Formula & System & Method & Remark & Result & observed \\
\hline
Hf₅Si₃ on Si(100), with segregated Ga & - & r2SCAN with HSE06 band edges & this method failed its lab check & electron barrier 0.33 eV; hole barrier 0.78 eV & - \\
P6₃/mmc Ti(0001)/F4̄3m GaSb(111)B stack, fit 3 & - & r2SCAN+rVV10 with HSE06 band edges & this method failed a lab check: a barrier's change between two metals on one substrate & electron barrier 0.701 eV; hole barrier -0.0865 eV & - \\
R3̄m PdCoO₂(0001)/R3̄c CaCO₃(101̄4) stack & - & r2SCAN+rVV10 with HSE06 band edges & this method failed a lab check: a barrier's change between two metals on one substrate & electron barrier 2.60 eV; hole barrier 4.53 eV & - \\
amorphous Ga₂O₃ deposited on GaAs & - & r2SCAN with hybrid band edges & a learned potential made the glass; this method failed its lab check & electron barrier 0.021 eV; hole barrier 3.433 eV & the interface of GaAs with Ga2O3: conduction band offset = 0.8 eV (Ga2O3's edge is the higher, film, oxide grown by MBE, internal photoemission), valence band offset = 2.6 eV (GaAs's edge is the higher, film, oxide grown by MBE, internal photoemission) \\
Pm-3m Fe4N(110) on Pnma YAlO3(001) & - & r2SCAN+rVV10 with HSE06 band edges & this method failed a lab check: a barrier's change between two metals on one substrate & electron barrier 4.08 eV; hole barrier 3.27 eV & - \\
P63/mmc C(0001) on Pbcm CaNb2O4(011) & - & r2SCAN+rVV10 with HSE06 band edges & this method failed a lab check: a barrier's change between two metals on one substrate & electron barrier 1.61 eV; hole barrier 0.486 eV & - \\
P in place of Ge at the interface of TiGe2(010) on Ge(001) & 1.24×10¹⁴ per cm² & DFT-HSE06 & an idealized interface; the same calculation in r2SCAN failed its lab check & electron barrier 0.57 eV; hole barrier 0.18 eV & - \\
Pm3̄m HoRh(110)/Ia3̄d Y₃Al₅O₁₂(110) stack & - & r2SCAN+rVV10 with HSE06 band edges & this method failed a lab check: a barrier's change between two metals on one substrate; 4f levels left out & electron barrier 1.74 eV; hole barrier 4.50 eV & - \\
R3̄m PtCoO₂(011̄2)/I4̄2d CdSiAs₂(101) stack & - & r2SCAN+rVV10 with HSE06 band edges & this method failed a lab check: a barrier's change between two metals on one substrate & electron barrier 0.769 eV; hole barrier 0.685 eV & - \\
ScAl₃ on AlGaAs₂(110) & - & r2SCAN with HSE06 band edges & this method failed its lab check & electron barrier 0.74 eV; hole barrier 1.00 eV & - \\
Bi(0001)/olivine-type Mg₂SiO₄(100) interface & - & r2SCAN+rVV10 with HSE06 band edges & - & electron barrier 4.11 eV & - \\
Fm3̄m TiN(100)/Fdd2 Sr₃As₄(010) stack & - & r2SCAN+rVV10 with HSE06 band edges & this method failed a lab check: a barrier's change between two metals on one substrate & electron barrier 0.0661 eV; hole barrier 1.06 eV & - \\
In(101) on MgO(001) (rock salt structure) & - & r2SCAN+rVV10 with HSE06 band edges & - & electron barrier 3.39 eV & - \\
Ru(0001)/ZrO₂(1̄11) (baddeleyite type) interface & - & r2SCAN+rVV10 with HSE06 band edges & - & electron barrier 1.75 eV & - \\
LaSi on ZnTe(001) & - & r2SCAN with HSE06 band edges & this method failed a lab check: a barrier's change between two contacts on one III–V crystal; this method failed a lab check: a barrier's change between two nitrides or other such compounds on Si or Ge & electron barrier 0.916 eV; hole barrier 1.04 eV & - \\
ZrNi₂Ga on ZnO(0001) & - & r2SCAN with HSE06 band edges & this method failed its lab check & electron barrier -0.79 eV; hole barrier 3.29 eV & - \\
Mo(110)/ML α-In₂Se₃ (octahedral In down) junction & - & r2SCAN+rVV10 with HSE06 band edges & the sheet didn't stay whole; this method failed a lab check: a barrier's change between two contacts, against spectra & electron barrier 0.168 eV; hole barrier 1.37 eV & - \\
ScP on 3C-SiC(110) & - & r2SCAN with HSE06 band edges & this method failed its lab check & electron barrier 0.46 eV; hole barrier 1.76 eV & - \\
Fm-3m Pd(100) on R-3m LaCuO2(01-12) & - & r2SCAN+rVV10 with HSE06 band edges & this method failed a lab check: a barrier's change between two metals on one substrate & electron barrier 2.09 eV; hole barrier 1.73 eV & - \\
Fm3̄m Cu(111)/Pnma GeS(100) stack & - & r2SCAN+rVV10 with HSE06 band edges & this method failed a lab check: a barrier's change between two metals on one substrate & electron barrier 0.804 eV; hole barrier 0.885 eV & - \\
Fm3̄m Cu(110)/Pbcn MgNb₂O₆(010) stack & - & r2SCAN+rVV10 with HSE06 band edges & this method failed a lab check: a barrier's change between two metals on one substrate & electron barrier 1.10 eV; hole barrier 4.09 eV & - \\
Ti on InAlAs₂(110) & - & r2SCAN with HSE06 band edges & this method failed a lab check: a barrier's change between two contacts on one III–V crystal; this method failed a lab check: a barrier's change between two nitrides or other such compounds on Si or Ge & electron barrier 0.346 eV; hole barrier 1.01 eV & - \\
ScGe on AlGaN₂(101̄0) & - & r2SCAN with HSE06 band edges & this method failed its lab check & electron barrier 1.67 eV; hole barrier 2.52 eV & - \\
NbB on Ge(100) & - & r2SCAN with HSE06 band edges & this method failed its lab check & electron barrier 0.63 eV; hole barrier 0.03 eV & - \\